Simulation summary

[DFT (r2SCAN)] Sn2In3AuS8 (R3m): plasma frequency = 0.69 eV, rms Fermi velocity = 2.60 ×10⁵ m/s, resistivity times mean free path = 285 ×10⁻¹⁶ Ω m², lowest plasma frequency = 0.42 eV, highest plasma frequency = 0.80 eV, resistivity times mean free path along best axis = 212 ×10⁻¹⁶ Ω m²
[DFT (r2SCAN)] PtFrIO6 (P312): computed least direct gap = 2.55 eV, computed band gap with spin-orbit coupling = 2.33 eV, computed least direct gap with spin-orbit coupling = 2.33 eV